First-principles data

crystal  space group  functional  result
CdHg3S3Te  Pmn21, No. 31  DFT (PBEsol)  unit cell volume 436.3 Å³; number of atoms in the cell 16
In2GaP2As  I4mm  DFT (PBEsol)  volume of the unit cell (12 atoms) 239.4 Å³